[HSE06] Ra2AcSbO6 in R-3, #148: cell volume (hexagonal axes, Z = 3) = 515.1 Å³, volume per atom = 17.17 Å³
[SevenNet-0 (machine-learned potential)] ZnRuPBi in R3m, #160: cell volume (hexagonal axes, 12 atoms) = 264.3 Å³
[HSE06] Pb2Ge3C in Imm2, #44: cell volume = 284.8 Å³, number of formula units Z = 2
[r²SCAN] W5Mo4 in I4/mmm: cell volume = 284.2 Å³, number of formula units Z = 2